First-principles data

W$_{3}$B$_{2}$ in P4/mbm, #127, (100)-oriented surface
functional: r²SCAN
electron work function: 4.71 eV